Q: What does r2SCAN+rVV10 give for I$_8$K$_3$Rb$_3$Sn (R$\bar{3}$m, no. 166)?
A: The first-neighbor distance r(Sn–I) is 3.21 angstrom, the first-neighbor distance r(K–I) is 3.49 angstrom and the first-neighbor distance r(Rb–I) is 3.61 angstrom.

Task: estimate the r²SCAN result for AcO$_8$P$_2$Tl (R$\bar{3}$, no. 148).
Answer: first-neighbor distance r(P–O) 1.54 angstrom, first-neighbor distance r(Tl–O) 2.25 angstrom and first-neighbor distance r(Ac–O) 2.80 angstrom

Q: What does r²SCAN give for BaGa$_2$MgPd$_2$ (P$\bar{3}$m1, no. 164)?
A: The first-neighbor distance r(Pd–Ga) is 2.57 angstrom, the first-neighbor distance r(Mg–Pd) is 2.76 angstrom and the first-neighbor distance r(Ba–Ga) is 3.48 angstrom.

Q: What does r²SCAN give for B$_2$Ru$_5$WZr$_2$ (P4/mbm, no. 127)?
A: The first-neighbor distance r(Ru–B) is 2.22 angstrom, the first-neighbor distance r(W–Ru) is 2.64 angstrom and the first-neighbor distance r(Zr–B) is 2.72 angstrom.

Task: estimate the r2SCAN+rVV10 result for AcI$_6$KLi$_2$ (R3, no. 146).
Answer: first-neighbor distance r(Li–I) 2.95 angstrom, first-neighbor distance r(Ac–I) 3.27 angstrom and first-neighbor distance r(K–I) 3.39 angstrom

Task: estimate the r2SCAN+U result for Ce$_3$O$_{16}$SrV$_4$ (P$\bar{4}$m2, no. 115).
Answer: first-neighbor distance r(V–O) 1.69 angstrom, first-neighbor distance r(Ce–O) 2.38 angstrom and first-neighbor distance r(Sr–O) 2.46 angstrom

Q: What does r²SCAN give for Al$_3$InY$_3$ (C2/m, no. 12)?
A: The distance between nearest aluminum atoms is 2.61 angstrom, the first-neighbor distance r(In–Al) is 2.72 angstrom and the first-neighbor distance r(Y–Al) is 3.09 angstrom.

Q: What does r²SCAN give for Mo$_2$SnTi (Ama2, no. 40)?
A: The first-neighbor distance r(Ti–Mo) is 2.54 angstrom, the distance between nearest molybdenum atoms is 2.57 angstrom and the first-neighbor distance r(Ti–Sn) is 2.83 angstrom.

Task: estimate the r²SCAN result for CrPt$_{12}$Rh$_3$ (P4/mmm, no. 123).
Answer: first-neighbor distance r(Cr–Pt) 2.75 angstrom, distance between nearest platinum atoms 2.75 angstrom and first-neighbor distance r(Rh–Pt) 2.76 angstrom

Task: estimate the r²SCAN result for NiTiY (P4/nmm, no. 129).
Answer: first-neighbor distance r(Ti–Ni) 2.45 angstrom and first-neighbor distance r(Y–Ni) 2.76 angstrom

Q: What does r²SCAN give for F$_6$KNaRh (P312, no. 149)?
A: The first-neighbor distance r(Rh–F) is 1.92 angstrom, the first-neighbor distance r(Na–F) is 2.29 angstrom and the first-neighbor distance r(K–F) is 2.65 angstrom.

Task: estimate the r²SCAN result for InNb$_6$Sn (Pm$\bar{3}$, no. 200).
Answer: distance between nearest niobium atoms 2.63 angstrom, first-neighbor distance r(Nb–Sn) 2.96 angstrom and first-neighbor distance r(Nb–In) 2.97 angstrom

Task: estimate the r²SCAN result for Pt$_6$Rh$_5$W (Immm, no. 71).
Answer: first-neighbor distance r(Rh–Pt) 2.67 angstrom, distance between nearest rhodium atoms 2.69 angstrom, first-neighbor distance r(W–Rh) 2.69 angstrom and distance between nearest platinum atoms 2.73 angstrom

Q: What does r²SCAN give for O$_6$ReSr$_3$ (P2$_1$/c, no. 14)?
A: The first-neighbor distance r(Re–O) is 1.89 angstrom and the first-neighbor distance r(Sr–O) is 2.43 angstrom.

Task: estimate the r²SCAN result for BaLaIn6 (Pmm2).
Answer: distance between nearest indium atoms 3.10 angstrom, first-neighbor distance r(La–In) 3.41 angstrom and first-neighbor distance r(Ba–In) 3.54 angstrom

Task: estimate the r2SCAN+rVV10 result for MoS$_2$Se$_4$Te$_2$W$_3$ (P3m1, no. 156).
Answer: first-neighbor distance r(W–S) 2.44 angstrom, first-neighbor distance r(Mo–Se) 2.53 angstrom, first-neighbor distance r(W–Se) 2.53 angstrom and first-neighbor distance r(W–Te) 2.69 angstrom

Q: What does r²SCAN give for LaTcSiN (P4/nmm)?
A: The first-neighbor distance r(Si–N) is 1.77 angstrom, the first-neighbor distance r(Tc–Si) is 2.43 angstrom and the first-neighbor distance r(La–N) is 2.45 angstrom.

Task: estimate the r²SCAN result for AlC$_2$Nb$_4$S (P$\bar{6}$m2, no. 187).
Answer: first-neighbor distance r(Nb–C) 2.18 angstrom, first-neighbor distance r(Nb–S) 2.59 angstrom and first-neighbor distance r(Nb–Al) 2.89 angstrom

Task: estimate the r2SCAN+rVV10 result for AgBaCl$_5$Rb$_2$ (Cmc2$_1$, no. 36).
Answer: first-neighbor distance r(Ag–Cl) 2.53 angstrom, first-neighbor distance r(Ba–Cl) 3.03 angstrom and first-neighbor distance r(Rb–Cl) 3.24 angstrom

Q: What does r²SCAN give for NO$_3$Sr$_2$Tc (Cmcm, no. 63)?
A: The first-neighbor distance r(Tc–N) is 1.83 angstrom, the first-neighbor distance r(Tc–O) is 2.06 angstrom and the first-neighbor distance r(Sr–O) is 2.46 angstrom.

Task: estimate the r²SCAN result for AuLiPo (F$\bar{4}$3m, no. 216).
Answer: first-neighbor distance r(Au–Po) 2.87 angstrom and first-neighbor distance r(Li–Au) 2.87 angstrom

Task: estimate the r²SCAN result for AgCu$_2$Zn$_8$ (C2/m, no. 12).
Answer: first-neighbor distance r(Cu–Zn) 2.57 angstrom, distance between nearest zinc atoms 2.60 angstrom and first-neighbor distance r(Ag–Zn) 2.74 angstrom

Task: estimate the r²SCAN result for Al$_{12}$Ga$_3$Zn (P4/mmm, no. 123).
Answer: distance between nearest aluminum atoms 2.80 angstrom, first-neighbor distance r(Zn–Al) 2.80 angstrom and first-neighbor distance r(Ga–Al) 2.83 angstrom

Task: estimate the r2SCAN+rVV10 result for IP$_{21}$Rb$_4$ (Cmcm, no. 63).
Answer: distance between nearest phosphorus atoms 2.14 angstrom, first-neighbor distance r(Rb–P) 3.31 angstrom and first-neighbor distance r(Rb–I) 3.73 angstrom

Task: estimate the r²SCAN result for SrIrGaSn (R3m).
Answer: first-neighbor distance r(Ir–Ga) 2.56 angstrom, first-neighbor distance r(Ir–Sn) 2.75 angstrom and first-neighbor distance r(Sr–Ga) 3.22 angstrom

Task: estimate the r2SCAN+U result for Gd3MoO7 (P212121).
Answer: first-neighbor distance r(Mo–O) 1.84 angstrom and first-neighbor distance r(Gd–O) 2.23 angstrom

Task: estimate the r2SCAN+rVV10 result for AsBa$_{12}$Pt$_5$ (C2/m, no. 12).
Answer: first-neighbor distance r(Ba–Pt) 3.12 angstrom and first-neighbor distance r(Ba–As) 3.19 angstrom

Task: estimate the r2SCAN+U result for Ag5Fe2F12 (C2/m).
Answer: first-neighbor distance r(Fe–F) 1.88 angstrom and first-neighbor distance r(Ag–F) 2.14 angstrom

Q: What does r²SCAN give for KNi$_2$S$_2$ (I4/mmm, no. 139)?
A: The first-neighbor distance r(Ni–S) is 2.28 angstrom and the first-neighbor distance r(K–S) is 3.27 angstrom.

Q: What does r²SCAN give for beta-ErLiO$_2$?
A: The first-neighbor distance r(Li–O) is 1.91 angstrom and the first-neighbor distance r(Er–O) is 2.18 angstrom.

Q: What does r2SCAN+U give for MnO$_9$P$_3$ (Cc, no. 9)?
A: The first-neighbor distance r(P–O) is 1.47 angstrom and the first-neighbor distance r(Mn–O) is 1.91 angstrom.

Task: estimate the r²SCAN result for CaNi3P2 (C2/m).
Answer: first-neighbor distance r(Ni–P) 2.17 angstrom and first-neighbor distance r(Ca–P) 2.81 angstrom